Formula & Symmetry & Case & Functional & Remark & Result \\
\hline
Rb2YAcO4 & P2/m & - & DFT (r2SCAN) & - & m$_e$* at 10° from [101] 0.54 m_e; electron effective mass along [010] 0.59 m_e; m$_e$* at 14° from [10−1] 0.60 m_e \\
CuC5N2H5I & P-1 & - & r2SCAN+rVV10 & - & energy above the convex hull 195 meV per atom; cohesive energy per atom 4.73 eV per atom; D$_{calc}$ 2.87 g/cm^3; ΔH$_f$ (incl. SOC) -0.058 eV per atom \\
lanthanum scandium telluride LaScTe$_3$ & Pnma & 300 K & r2SCAN+rVV10 & - & cubic anharmonic force as a percentage of the harmonic force at classical thermal displacements 19; percent of heat-carrying phonon scattering due to four-phonon processes 15; percent of lattice heat conduction due to interband phonon tunneling 15 \\
La$_2$AuZn intermetallic & Pm & - & DFT (r2SCAN) & - & electronic density of states near the Fermi level (within about 0.2 eV) 1.018 states/eV per atom; average v$_F$ 2.758 10⁵ m/s; directionally averaged bare plasma frequency 3.287 eV; direction-averaged ρλ 15.24 10⁻¹⁶ Ω m² \\
Ru2Ag2Co & R3m & - & PBEsol+DMFT & - & max. long-lived d moment (PM state) 0.805 μ_B; maximum instantaneous local moment of a d shell 1.646 μ_B; ratio of the quasiparticle effective mass to the band mass 1.739 \\
niobium telluride Nb$_3$Te$_4$ & P6$_3$/m & dilute solid solution of germanium & r2SCAN+rVV10 & it replaces Te & dissolution energy at saturation 1.02 eV; solute misfit volume -10.4 Å³ per solute atom \\
LaHfPt2Al & I-4m2 & - & DFT (r2SCAN) & - & main component V$_{zz}$ of the EFG tensor at La 12.0 ×10²¹ V/m²; EFG asymmetry (La) 0.00; unsigned quadrupole coupling constant (QCC) of La 59.9 MHz; position of the highest-frequency peak in the lanthanum NQR spectrum 12.8 MHz; EFG asymmetry (Hf) 0.00 \\
CoAl(110)/ZnO(10−10) & - & - & r2SCAN+rVV10 & this method failed its lab check & work of separation W$_{sep}$ 1.79 J/m²; work of adhesion (capped at twice the metal surface energy) 1.79 J/m²; Young's contact angle 109 degrees \\
calcium cobalt iron fluoride CaCoFeF$_6$ & P4$_2$nm & - & r2SCAN+U & - & net magnetic moment μ 0.11 μ_B/atom \\
wurtzite AlN & - & Mg–S complex (Mg$_\text{Al}$–S$_\text{N}$) & hybrid DFT (HSE06) & at or just beyond a band edge in HSE06 & (−1/0) CTL above the VBM 5.71 eV; (−1/0) CTL below the CBM -0.11 eV \\
LaCaNiCu & Amm2 & - & DFT-PBEsol & - & resistivity ρ at 300 K 39.0 μΩ cm \\
rubidium lithium vanadium selenide Rb$_2$LiVSe$_4$ & Fddd & - & r2SCAN+rVV10 shifted to the HSE06 gap & - & calculated absorption onset relative to the band gap 0.13 eV; direct absorption onset at α = 10 μm⁻¹ 2.71 eV; direct optical absorption coefficient α at λ = 589 nm 0.34 per μm; ideal PCE at 0.5 μm absorber thickness (direct transitions only) 18.6 % \\
a-Si$_{0.67}$Al$_{0.33}$O$_{0.485}$N$_{0.9}$ & - & - & r2SCAN+rVV10 & a learned potential made the glass & material density 3.00 g/cm^3 \\
TaFe$_2$Al$_5$ intermetallic & I4/mmm & - & DFT (r2SCAN) & - & tantalum 5d occupation number per atom 4.5; normalized first moment of the occupied Ta 5d projected density of states about E$_F$ -2.61 eV; iron 3d occupation number per atom 6.9; normalized first moment of the occupied Fe 3d projected density of states about E$_F$ -2.45 eV; aluminum 3p occupation number per atom 2.2; normalized first moment of the occupied Al 3p projected density of states about E$_F$ -4.29 eV \\
GaTi$_3$C$_2$ MAX phase & - & free carriers (electrons) & r2SCAN + SOC & The undoped crystal's own electrons and holes change the coefficient by 10 μV/K or more up to 10²¹ per cm³ at 300 K, up to 10²¹ at 600 K and up to 10²¹ at 900 K, and the second set's often at heavier doping and lower temperature too. Those values, of which some even have their sign reversed, hang on the overlap, and on giving electrons and holes the same relaxation time. r2SCAN can close a real gap. HSE06 gives these bands no gap & Seebeck coefficient (1e+18 cm⁻³ doping, 300 K) 13 μV/K; Seebeck coefficient (1e+19 cm⁻³ doping, 300 K) 13 μV/K; Seebeck coefficient (1e+20 cm⁻³ doping, 300 K) 13 μV/K; Seebeck coefficient (1e+21 cm⁻³ doping, 300 K) 13 μV/K \\
La2OS2 & Pnma & - & DFT (r2SCAN) & - & energy separation ΔE to the next valence band 0.01 eV \\